Calculated properties

Formula	Space group	lab value	Functional	Theoretical VBM–CBM gap [eV]
TiGe₂ (titanium digermanide)	P6₂22, No. 180	TiGe2 (Fddd): band gap = 0 eV (metallic, no gap)	r²SCAN	0.00